When SnInCo [#125] (2:2 superlattice) is calculated with MACE-MPA-0 (machine-learned potential), the K_0 is 86 GPa.